compound; symmetry; method; remark; result
HfPtS8Ti2; C2/m; SevenNet-0 (machine-learned potential); -; unit cell volume (24 atoms) 492.7 Å³
TiSnGe2O8; Cmmm; PBEsol; -; "unit cell volume 248.7 Å³; number of formula units Z 2"
Sr2IrNbO6; R32; r2SCAN; -; "unit cell volume (hexagonal axes) 762.6 Å³; number of formula units Z 6"
HfLaSe5Y; Cmc2_1; r²SCAN+rVV10; -; "unit cell volume 856.0 Å³; number of atoms in the cell 32"
GaGe2La2; Cmcm; LDA; -; unit cell volume (Z = 4) 469.2 Å³
GaO6ScW; P-31c; PET-OMat-S+D3(BJ) (machine-learned potential); -; "unit cell volume (Z = 2) 204.9 Å³; volume per atom 11.38 Å³"
Ba2Ca2Cu3HgO8; P4/mmm; r2SCAN; -; "unit cell volume 237.8 Å³; number of formula units Z 1"
KAg2SbS3; P-1; HSE06; -; "unit cell volume 717.1 Å³; number of formula units Z 4"
rock-salt LaSe; -; PBE; -; "unit cell volume (Z = 4) 227.5 Å³; volume per atom 28.43 Å³"
AsCd2P3Sn2; C2; r2SCAN; -; "unit cell volume 419.3 Å³; number of atoms in the cell 16"
CdO2Zn; Cmmm; r2SCAN; -; "unit cell volume 232.6 Å³; number of formula units Z 4"
AsCdO6V; P-1; PBEsol; -; "unit cell volume 209.2 Å³; number of formula units Z 2"
In2Rh; I4/mcm; r2SCAN; doubtful; unit cell volume (Z = 4) 253.7 Å³
SrY3Si8CN13; P3; r2SCAN; -; "unit cell volume 304.7 Å³; number of formula units Z 1"
AgAuTe; C2/m; r2SCAN; -; "unit cell volume (12 atoms) 308.3 Å³; volume per atom 25.69 Å³"
F6NiZr; Fm-3m; AM05; -; "unit cell volume (Z = 4) 512.4 Å³; volume per atom 16.01 Å³"
Ta5W; Cmmm; r2SCAN; -; unit cell volume (12 atoms) 211.6 Å³
ordered Mg0.25Zn0.75Pd; P4/mmm; MACE-MPA-0 (machine-learned potential); -; unit cell volume (8 atoms) 118.7 Å³
CsLaS2; R-3m; SevenNet-0+D3(BJ) (machine-learned potential); -; unit cell volume (hexagonal axes, Z = 3) 382.4 Å³
YHfZn2; P4/mmm; LDA; -; "unit cell volume (4 atoms) 74.55 Å³; volume per atom 18.64 Å³"
Fe2NiPt3; C2/m; PBEsol; -; "unit cell volume 159.2 Å³; number of formula units Z 2"
Co2NiPt2; R3m; r2SCAN; -; unit cell volume (hexagonal axes, Z = 3) 196.1 Å³
Cu3Zr2; P4/nmm; HSE12s; -; unit cell volume (10 atoms) 164.3 Å³
NiCuSn2; P21/m; HSE06; -; unit cell volume (Z = 2) 136.9 Å³
Cs3FH2; Immm; LDA; -; "unit cell volume 320.6 Å³; number of formula units Z 2; volume per atom 26.72 Å³"
AgAl4CuPt2; Pmm2; r2SCAN; -; "unit cell volume 118.1 Å³; number of formula units Z 1"
CdO2Tl2; R-3m; HSEsol; -; unit cell volume (hexagonal axes, 15 atoms) 293.4 Å³
Ag6BaInSr; P3m1; r²SCAN+SOC; -; "unit cell volume 216.4 Å³; number of atoms in the cell 9"
AgRu5Ta4; C2/m; PBEsol; -; "unit cell volume 308.8 Å³; number of formula units Z 2"
In3P2; Cmc2_1; r²SCAN+rVV10; -; unit cell volume (Z = 32) 4136 Å³
La4PdCuO8; C2/m; PBE; -; "unit cell volume 432.9 Å³; number of formula units Z 2; volume per atom 15.46 Å³"
BaGa2Ge2O8; P21/c; r²SCANh; -; "unit cell volume 815.9 Å³; number of formula units Z 4"